{"formula": "Mg3NiO4", "sg": "Pmmn", "xc": "r²SCAN+U", "cell volume V (32 atoms) [Å³]": 323.5}
{"formula": "Mg3Ti5N8", "sg": "R-3m, No. 166", "xc": "DFT-r2SCAN", "cell volume V (hexagonal axes) [Å³]": 461.8, "number of atoms in the cell": 48, "volume per atom [Å³]": 9.620}
{"formula": "Cu2SiTe3", "sg": "C222, No. 21", "xc": "DFT-r2SCAN", "cell volume V (24 atoms) [Å³]": 622.8}
{"formula": "Cd2HgZn3Te6", "sg": "P3m1, No. 156", "xc": "vdW-DF-C09", "cell volume V (Z = 1) [Å³]": 370.3}
{"formula": "YScIn2N4", "sg": "Cm, No. 8", "xc": "PET-OMAD-S (machine-learned potential)", "cell volume V (16 atoms) [Å³]": 202.5, "volume per atom [Å³]": 12.66}
{"formula": "Zr3Si5C8", "sg": "P3m1, No. 156", "xc": "DFT-PBEsol", "cell volume V (16 atoms) [Å³]": 199.1}
{"formula": "B2 MgY", "sg": "Pm-3m, No. 221", "xc": "DFT (LDA)", "cell volume V [Å³]": 51.89, "number of atoms in the cell": 2}
{"formula": "MnFe8Pd2Ni", "sg": "Pmm2, No. 25", "xc": "MACE-MPA-0 (machine-learned potential)", "cell volume V [Å³]": 148.6, "number of formula units Z": 1, "volume per atom [Å³]": 12.38}